Simulation summary

We ran DFT-HSE06 on ZnGa2GeN4 [#121] and found that its complexity factor of the electrons in HSE06 is 1, its electron mass in HSE06, in the lightest direction is 0.20 mₑ, its electron mass in HSE06, in the heaviest direction is 0.21 mₑ, its least vertical distance from the electrons' band to the next, near its edge, in HSE06 is 1.41 eV, its assured complexity factor of the electrons in HSE06 is 1 and its assured density-of-states mass of the electrons in HSE06 is 0.20 mₑ.